Q: What does r2SCAN+rVV10 give for a Nb3Pt(110)/PbSe(110) junction (remark: this method failed a lab check: work of separation)?
A: The work of separation is 2.56 J/m².